Q: What does DFT (r2SCAN) give for Ag2GeS3 (space group Cmc2_1, #36)?
A: The B/G ratio is 3.91, the longitudinal speed of sound is 3.99 km/s, the transverse sound velocity is 1.74 km/s, the Debye velocity is 1.96 km/s, the ΘD is 208 K and the minimum lattice thermal conductivity is 0.52 W/m-K.

Task: estimate the DFT (r2SCAN) result for ordered Mg0.5Zn0.5SiAs2 (space group I-4, #82) (T/K = 600).
Answer: phonon frequency at which cumulative κ_lat reaches 50% of the total 47 1/cm and phonon frequency at which cumulative κ_lat reaches 90% of the total 115 1/cm

Task: estimate the DFT (r2SCAN) result for Ba2Pd2Ga (space group Fdd2, #43).
Answer: spectral width of the indefinite-permittivity range 0.00 eV and mean imaginary dielectric constant ε₂ due to interband transitions at wavelengths of 800 to 2500 nm 32

Task: estimate the PET-OMAD-S (machine-learned potential) result for Y2In2Ge2N (space group I4/mmm).
Answer: lowest zone-center optical phonon frequency (negative if imaginary) 73.86 1/cm